P4/nmm LaSF(001) on F-43m GaAs(110), fit 2
functional: r2SCAN+rVV10
ideal work of separation: 0.407 J/m^2
minimum interfacial distance: 2.30 Å
interface dipole (ID): -0.605 eV

K2NaIrH6 [#225], +0.8% biaxial strain parallel to (110)
functional: GGA-PBEsol
wavenumber of the lowest-lying optical phonon at the Brillouin zone centre (negative if imaginary): 117.2 cm-1
orientationally averaged electronic relative permittivity εr,∞: 3.531
zero-frequency electronic refractive index (directional average): 1.879

Ca4IrCu(001) [#15], 8.0 Å slab
functional: HISS
vacuum work function: 2.7 eV

Ba4Zn3Ga [#25]
functional: r²SCAN
unscreened plasma energy of the conduction electrons: 2.41 eV
unscreened plasma energy (minimum over polarisation directions): 1.21 eV
lowest plasmon frequency: 8.39 eV
plasmonic figure of merit −ε′/ε″ at 633 nm: 0.21
solar absorptance of an opaque sample: 46 %
visible light transmission (VLT) through a 10 nm film: 32 %

Ba4In2Te2Se5 [#127], Ni incorporated on the In sublattice, under the most favorable growth conditions for the defect
functional: r2SCAN+rVV10 with HSE06 band edges
formation energy ΔEf with the Fermi level at the center of the bandgap: 0.63 eV

HfRhIrZn [F-43m]
functional: r²SCAN
ε″ (interband, 3 eV): 8.8
ε″ (interband, 5 eV): 12

HfTiNbAu [P4mm]
functional: r²SCAN
ΔEf: -0.3 eV per atom

orthorhombic CuTa2O6
functional: r²SCAN
K/μ: 1.89
longitudinal wave speed cL: 6.38 km s⁻¹
sound velocity vT (shear mode): 3.55 km s⁻¹
Debye-averaged speed of sound: 3.95 km s⁻¹
ΘD: 517 K
minimum lattice thermal conductivity: 1.4 W/mK

La5YAg6 [#65]
functional: r²SCAN
ε″ (interband, 3 eV): 7.3
ε″ (interband, 5 eV): 4.6

TaTiSi [#63]
functional: GGA-PBEsol
wavenumber of the lowest-lying optical phonon at the Brillouin zone centre (negative if imaginary): 94.10 cm-1

SrAsPN4 [#9], keeping the CaAsPN4 lattice
functional: GGA-PBEsol
static relative permittivity: 10

Nb6PtGa [#200]
functional: r2SCAN+SOC
computed VBM–CBM gap: 0.0 eV